Computed values

[r2SCAN] RuZr5 (space group Cmmm, orthorhombic): lowest ω_opt(Γ) (< 0 if imaginary) = 75.53 1/cm
[r2SCAN] MoNi3Pd3 (space group P63/m, hexagonal): nearest-neighbour Ni–Ni distance = 2.54 angstrom, minimum nickel–palladium bond distance d_min = 2.55 angstrom, minimum molybdenum–palladium bond distance d_min = 2.57 angstrom
[r2SCAN+rVV10] GeSb4S7 (space group P-3m1): effective mass of electrons = 0.23 m0
[r2SCAN+D3(BJ)] C12H10Cl2ZnN2O4 (space group P-1, triclinic): density = 1.992 g/cm³, avg. NN distance r_NN = 1.251 angstrom, unit-cell edge length a = 3.555 angstrom, b-axis length = 6.556 angstrom, c lattice constant = 13.98 angstrom, avg. NN distance at the Zn site (6 neighbors) = 2.369 angstrom
[r2SCAN] WSi2N4 (space group P63/mmc): density = 6.69 g/cm³, atomisation energy per atom = 6.29 eV per atom
[HSE06] CdHg3Zn3Te7 (space group R3m), +2.4% biaxial strain in the (0001) plane, other dimensions held: theoretical E_g^dir = 0.641 eV
[r2SCAN with HSE06 band edges] Ag6O20Te4W3 (space group C2/c, monoclinic), vacancy on the tungsten sublattice (VW), 8f site at (0.16, 0.31, 0.34): (2-/6-) charge transition level above the VBM = 1.76 eV, (2-/6-) charge transition level below the CBM = 2.12 eV
[r2SCAN+rVV10] In3Bi (space group P4/mmm): formation energy per atom = 0.0 eV per atom
[r2SCAN+rVV10] F2OSb (211) (space group P-1, triclinic): specific surface energy = 0.0 J/m2
[PBEsol] MoAu5 (space group Cmmm), on the lattice of MoRh5: bulk modulus B_0 = 493 GPa
[PET-MAD-S 1.6 (machine-learned potential)] H6NaOsSc (space group F-43m, cubic): isotropic shear modulus μ (Hill approximation) = 46.79 GPa, isotropic Young's modulus in the Voigt–Reuss–Hill (VRH) scheme = 117.5 GPa, C11 = 150.1 GPa, C12 = 45.02 GPa, C44 = 43.30 GPa, Hill-averaged Poisson ratio = 0.255
[r2SCAN+U] nickel chromite (space group Ima2, orthorhombic): largest phonon frequency in the Brillouin zone = 706 1/cm, highest long-wavelength LO phonon frequency ω_LO = 692 1/cm, phonon band center = 401 1/cm, Debye temperature from the mean phonon frequency = 770 K, width of the widest forbidden frequency range between phonon bands = 0 1/cm, phonon zero-point energy E_ZP = 74.6 meV atom⁻¹
[HSE06+SOC] soluble anhydrite (calcium sulfate) (space group P6422, hexagonal), electrons as charge carriers: S (300 K, doping 1e+18 cm⁻³) = -434 μV/K, S (300 K, doping 1e+19 cm⁻³) = -241 μV/K, S (300 K, doping 1e+20 cm⁻³) = -85 μV/K
[r2SCAN+U+rVV10] AgCl6CuK2 (space group C2/m, monoclinic): electronic DOS at the Fermi energy = 0.13 per eV per atom
[Boltzmann equation in PBEsol] nickel orthosilicate (space group Fd-3m, cubic), temperature: 300 (remark: without scattering by spins): average lattice thermal conductivity at 300 K from the Boltzmann transport equation (PBEsol) = 22.00 W/(m·K), phonon thermal conductivity κ_ph in the direction where it is lowest, from the Boltzmann equation with the PBEsol functional at 300 K = 22.00 W/(m·K), ratio of κ_ph in the most conductive direction to that in the least conductive (300 K, Boltzmann equation, PBEsol) = 1.00
[r2SCAN] Cu4Zn8Zr (space group I4/mmm, tetragonal): plasma frequency ω_p = 4.44 eV, RMS Fermi velocity = 5.63 ×10⁵ m/s, ρλ = 15.0 ×10⁻¹⁶ Ω m², minimum plasma frequency = 4.17 eV, ħω_p (max) = 4.94 eV, ρλ along the most favorable axis = 13.0 ×10⁻¹⁶ Ω m²
[HSE06+SOC] InSe3 (space group P1, triclinic): intrinsic thermopower at 900 K with a scattering rate proportional to the density of states = -755 μV/K
[r2SCAN] Pd5SeSn (space group P4/mmm, tetragonal): electronic DOS at the Fermi energy = 0.67 per eV per atom
[r2SCAN+rVV10] S3SnV (space group Pnma, orthorhombic): average on-site force constant of Sn = 87 N/m, average on-site force constant of V = 121 N/m, average on-site force constant of S = 115 N/m
[MACE-MPA-0 (machine-learned potential)] AgCuNi2Pd2 (space group P-1, triclinic): energy of mixing ΔE_mix (reference states: Pd4CuAg and Ni4CuAg, both in space group C2/m) = 9.877 meV atom⁻¹
[r2SCAN+rVV10] Tl2HgSn3Cl8 (space group R3m): n(Tl 6s) per atom summed over filled states = 1.9, centroid of the occupied Tl 6s PDOS (E_VBM = 0) = -3.97 eV, n(Tl 6p) per atom summed over filled states = 0.7, n(Hg 5d) per atom summed over filled states = 10, centroid of the occupied Hg 5d PDOS (E_VBM = 0) = -4.35 eV, n(Sn 5s) per atom summed over filled states = 1.9
[r2SCAN with HSE06 band edges] Cu3La3Sb4 (space group I-43d, cubic), interstitial copper (Cu_i): (+/0) charge transition level above the VBM = 0.53 eV, (+/0) charge transition level below the CBM = 0.01 eV
[phonons alone in r2SCAN, at 300 K] Dy6S8Tm (space group Fm-3m, cubic): r2SCAN electron mean free path at 300 K = 6.4 nm
[r2SCAN] NiPt2W (space group Pmmm, orthorhombic): electronic DOS at the Fermi energy = 0.69 per eV per atom